Calculated properties

| compound | symmetry | method | remark | result |
|---|---|---|---|---|
| LiSc<sub>2</sub>C | P3m1 | r²SCAN | the magnetic order is undecided | magnetic moment 0.8 μB per formula unit |
| Cu<sub>2</sub>PdCo<sub>4</sub>Pt | P4/mmm | r²SCAN | another spin order may be lower | magnetic moment 8.54 μB/formula unit |